When KMgAs in P4/nmm is calculated with r2SCAN+rVV10, the maximum phonon frequency is 329 cm-1, the frequency of the highest longitudinal optical (LO) mode at the Γ point is 309 cm-1, the first moment of the normalized phonon density of states is 162 cm-1, the T_D derived from the average phonon frequency is 311 K, the largest gap in the phonon spectrum is 19 cm-1 and the zero-point vibrational energy (ZPVE) is 30.2 meV per atom.